Computed values

At the r²SCAN level, Cs3B12H12Cl (space group #166) shows a largest phonon frequency in the Brillouin zone of 2606 cm-1, an average phonon frequency of 909 cm-1, a Debye temperature θD from the average phonon frequency of 1745 K, a widest phononic band gap of 1441 cm-1, a ZPVE of 169.1 meV/atom and a heat capacity per unit mass at constant volume and 298 K of 0.513 J/g·K.